Simulation summary

When InICl₂ [C2/m] is calculated with r2SCAN+rVV10 shifted to the HSE06 gap, the refractive index at long wavelengths is 1.99, the electronic permittivity is 3.97, the refractive index at 589 nm is 2.06, the birefringence at long wavelengths is 0.145, the birefringence at 589 nm is 0.183 and the Abbe number is 19.

When Ba₂CuTeO₆ [I4/mmm] is calculated with r2SCAN shifted to the HSE06 gap, the refractive index at long wavelengths is 2.09, the electronic permittivity is 4.36, the refractive index at 589 nm is 2.19, the birefringence at long wavelengths is 0.133, the birefringence at 589 nm is 0.181 and the Abbe number is 12.

When USnS₄ [C2/m] is calculated with r2SCAN+rVV10 shifted to the HSE06 gap, the refractive index at long wavelengths is 3.23, the electronic permittivity is 10.5, the refractive index at 589 nm is 3.55, the birefringence at long wavelengths is 1.161, the birefringence at 589 nm is 1.141 and the onset of direct absorption at 1 per μm is 1.16 eV.

When CoAsO2Cl [P21/m] is calculated with r2SCAN+U shifted to the HSE06 gap, the refractive index at long wavelengths is 2.05, the electronic permittivity is 4.19, the refractive index at 589 nm is 2.10, the birefringence at long wavelengths is 0.120, the birefringence at 589 nm is 0.131 and the Abbe number is 30.

When CdAl₄O₇ [C2/c] is calculated with r2SCAN shifted to the HSE06 gap, the refractive index at long wavelengths is 1.65, the electronic permittivity is 2.72, the refractive index at 589 nm is 1.67, the birefringence at long wavelengths is 0.025, the birefringence at 589 nm is 0.027 and the Abbe number is 56.

When CaH4P2O8 (P-1) is measured, the refractive index is 1.601 (triclinic, at 589 nm, greatest principal value). When CaH₄P₂O₈ [P-1] is calculated with r2SCAN shifted to the HSE06 gap, the refractive index at long wavelengths is 1.58, the electronic permittivity is 2.49, the refractive index at 589 nm is 1.59, the birefringence at long wavelengths is 0.056, the birefringence at 589 nm is 0.057 and the Abbe number is 86.

When CsTiSnCl₆ [C2] is calculated with r2SCAN+U+rVV10 shifted to the HSE06 gap, the refractive index at long wavelengths is 1.82, the electronic permittivity is 3.33, the refractive index at 589 nm is 1.88, the birefringence at long wavelengths is 0.124, the birefringence at 589 nm is 0.167 and the Abbe number is 15.

When Tl2VSe2F [P21/m] is calculated with r2SCAN shifted to the HSE06 gap, the refractive index at long wavelengths is 3.07, the electronic permittivity is 9.41, the refractive index at 589 nm is 2.69, the birefringence at long wavelengths is 0.338, the birefringence at 589 nm is 0.446 and the onset of direct absorption at 1 per μm is 1.35 eV.

We ran r2SCAN shifted to the HSE06 gap on Ba3CeTh2N6 [C2/m] and found that its refractive index at long wavelengths is 2.77, its electronic permittivity is 7.66, its refractive index at 589 nm is 2.89, its birefringence at long wavelengths is 0.085, its birefringence at 589 nm is 0.144 and its onset of direct absorption at 1 per μm is 1.31 eV.

When CeS₂Cl₅ [P1] is calculated with r2SCAN+rVV10 shifted to the HSE06 gap, the refractive index at long wavelengths is 1.84, the electronic permittivity is 3.37, the refractive index at 589 nm is 1.87, the birefringence at long wavelengths is 0.246, the birefringence at 589 nm is 0.278 and the Abbe number is 30.

When C₁₁H₁₂N₄O [P-1] is calculated with r2SCAN+rVV10 shifted to the HSE06 gap, the refractive index at long wavelengths is 1.78, the electronic permittivity is 3.15, the refractive index at 589 nm is 1.83, the birefringence at long wavelengths is 0.379, the birefringence at 589 nm is 0.450 and the Abbe number is 20.

We ran r2SCAN+rVV10 shifted to the HSE06 gap on Sn₂GeS₄ [P2₁/c] and found that its refractive index at long wavelengths is 2.79, its electronic permittivity is 7.78, its refractive index at 589 nm is 3.08, its birefringence at long wavelengths is 0.085, its birefringence at 589 nm is 0.114 and its onset of direct absorption at 1 per μm is 2.54 eV.

When TlPdH₂F₈ [P-1] is calculated with r2SCAN+rVV10 shifted to the HSE06 gap, the refractive index at long wavelengths is 1.77, the electronic permittivity is 3.14, the refractive index at 589 nm is 1.86, the birefringence at long wavelengths is 0.331, the birefringence at 589 nm is 0.468 and the onset of direct absorption at 1 per μm is 2.86 eV.

When LiSrB₃S₆ [Cc] is calculated with r2SCAN shifted to the HSE06 gap, the refractive index at long wavelengths is 2.08, the electronic permittivity is 4.31, the refractive index at 589 nm is 2.16, the birefringence at long wavelengths is 0.363, the birefringence at 589 nm is 0.421 and the Abbe number is 18.

When K₃TlU₂Te₆ [C2/m] is calculated with r2SCAN+rVV10 shifted to the HSE06 gap, the refractive index at long wavelengths is 2.68, the electronic permittivity is 7.17, the refractive index at 589 nm is 2.95, the birefringence at long wavelengths is 0.479, the birefringence at 589 nm is 0.479 and the onset of direct absorption at 1 per μm is 1.26 eV.

We ran r2SCAN+U shifted to the HSE06 gap on SnWF₅ [C2/c] and found that its refractive index at long wavelengths is 1.79, its electronic permittivity is 3.19, its refractive index at 589 nm is 1.84, its birefringence at long wavelengths is 0.063, its birefringence at 589 nm is 0.078 and its Abbe number is 20.